Simulation summary

RbAlSe₂ in I-42d by r2SCAN+rVV10 => cell volume (Z = 4) 470.6 Å³
Sr₂InSbO₆ in C2/m by GGA-PBEsol => cell volume 268.1 Å³, number of atoms in the cell 20
BaRu2O6 in F222 by r²SCAN => cell volume 493.2 Å³, number of formula units Z 4
TaAu in Cmme by MACE-MPA-0 (machine-learned potential) => cell volume (Z = 4) 143.9 Å³, volume per atom 17.99 Å³
Sn₃Si₅ in P3m1 by GGA-PBE => cell volume (8 atoms) 207.1 Å³
Nb₂TiMo₃ in Cmm2 by GGA-PBEsol => cell volume 193.3 Å³, number of atoms in the cell 12, volume per atom 16.11 Å³
RbCaPt₄ in Cmmm by r²SCAN => cell volume (12 atoms) 261.4 Å³
YZrAs in P4/nmm by SCAN => cell volume (Z = 2) 133.6 Å³
GaAlO₃ in Cm by DFT-LDA => cell volume 195.3 Å³, number of formula units Z 4, volume per atom 9.765 Å³
MnCrFe₈B₄Si₂ in I4/m by PET-OMat-S (machine-learned potential) => cell volume 312.5 Å³, number of formula units Z 2, volume per atom 9.766 Å³
LuTaO4 in P-4m2 by GGA-PBE => cell volume 68.99 Å³, number of atoms in the cell 6, volume per atom 11.50 Å³
MgPb2Br5Cl in Cm by PET-OMat-S (machine-learned potential) => cell volume 606.5 Å³, number of atoms in the cell 18
In₅GaAs₂Sb₄ in Cm by GGA-PBEsol => cell volume (24 atoms) 753.6 Å³
BaI₄ in P-1 by r²SCAN => cell volume (Z = 2) 480.9 Å³
elpasolite K₂NaScF₆ by r2SCAN+rVV10 => cell volume (Z = 4) 588.8 Å³
MnCoSn₄ in I422 by MACE-MPA-0 (machine-learned potential) => cell volume 234.5 Å³, number of atoms in the cell 12
Hf₄Ni₃Pt in Pmm2 by r²SCAN => cell volume (8 atoms) 133.9 Å³, volume per atom 16.74 Å³
La2Zr2BiSb in Fmm2 by PET-OMat-S (machine-learned potential) => cell volume 692.2 Å³, number of formula units Z 4, volume per atom 28.84 Å³
Zr₂CoNi in P2₁/m by EAM (force field) (remark: doubtful: it relaxed to a cell whose proportions differ from the given one's by over 8%) => cell volume 128.1 Å³, number of formula units Z 2
Rb₂CdGeS₄ in I-4 by SCAN => cell volume (Z = 2) 453.4 Å³
CsB₃O₃F₂(OH)₂ in P2₁/c by r²SCAN => cell volume 676.0 Å³, number of atoms in the cell 52
ZrVSn in I4/mmm by r2SCAN+SOC => cell volume 234.9 Å³, number of atoms in the cell 12, volume per atom 19.57 Å³
BaCo₂Si in Pmmn by MACE-MPA-0 (machine-learned potential) => cell volume (8 atoms) 164.0 Å³, volume per atom 20.50 Å³
LiGaTe₂ (lithium gallium telluride) in R3m by SevenNet-0 (machine-learned potential) => cell volume (hexagonal axes) 363.2 Å³, number of atoms in the cell 12